First-principles data

Crystal, Space group, Method, Result
Cu2AlTeSe2, "Cmc2_1, orthorhombic", DFT-r2SCAN, unit cell volume 550.9 Å³; number of formula units Z 4
HfTiO4, P-421m, MACE-MPA-0 (machine-learned potential), unit cell volume (12 atoms) 140.2 Å³
Cs2BaSrAsSb, "Pmm2, orthorhombic", DFT-PBEsol, unit cell volume 269.8 Å³; number of atoms in the cell 6; volume per atom 44.96 Å³
MgIn2GeN4, "I-4, tetragonal", DFT-r2SCAN, unit cell volume 216.3 Å³; number of atoms in the cell 16